Compound	Space group	System	Functional	CRTA Seebeck coefficient α at nh = 10¹⁹ cm⁻³ and T = 600 K [uV/K]	Hole conductivity effective mass at 600 K and a carrier concentration of 10¹⁹ cm⁻³ [m_0]	Fermi surface complexity factor at a hole concentration of 10¹⁹ cm⁻³ and 600 K	p-type power factor maximised over carrier concentration at 600 K for a 10 fs scattering time [μW/(cm K²)]	(S²σ)_max for hole doping along the highest-PF axis (CRTA, τ = 10 fs, T = 600 K) [μW/(cm K²)]	Peak σS² along the most favourable axis relative to σS² along the least favourable axis at equal p-type doping (600 K)
Tl2Ga4Te9	P4/m	temperature: 600, bands: hse06, doping: 19	Boltzmann transport at a constant relaxation time (r²SCAN's bands fitted to HSE06's, with spin-orbit coupling)	511	2.31	1.2	17.7	19.4	1.4